First-principles data

Heusler MnCo$_2$Sb, transition: Curie | r2SCAN linear response | Curie temperature T$_C$ in the mean-field approximation (linear-response method): 1651 K | paramagnetic Curie temperature θ$_p$ from linear-response theory: 1330 K | magnon bandwidth from linear-response theory: 777 meV | D$_{sw}$ (linear response): 583 meV Å²
AuCo$_3$N (space group Pm-3m, #221), transition: Curie | PBE linear response, mean field | Curie temperature T$_C$ in the mean-field approximation (linear-response method): 819 K
Mn2GeRuO6 (space group R3), transition: Curie | r2SCAN linear response, mean field | Curie temperature T$_C$ in the mean-field approximation (linear-response method): 540 K
Ru$_2$LaKO$_6$ (space group Imm2, #44), transition: Curie | r2SCAN linear response, mean field | Curie temperature T$_C$ in the mean-field approximation (linear-response method): 728 K
OsMn$_3$O$_6$ (space group P1, #1), transition: Curie | PBE+U linear response, mean field | Curie temperature T$_C$ in the mean-field approximation (linear-response method): 620 K